Computed values

defect spinel Zn2Ti3O8, N_O; the study of a defect (r2SCAN, along one configuration coordinate); width of the defect's emission band at half its height, at 300 K: 0.70 eV; defect's Huang-Rhys factor: 18.1
α-zinc orthosilicate, Ag_Zn; the study of a defect (r2SCAN, along one configuration coordinate); width of the defect's emission band at half its height, at 300 K: 0.68 eV; defect's Huang-Rhys factor: 18.6
Be2Si2As3P [C2], Sn on As's site; the study of a defect (r2SCAN, along one configuration coordinate); width of the defect's emission band at half its height, at 300 K: 0.21 eV; defect's Huang-Rhys factor: 2.4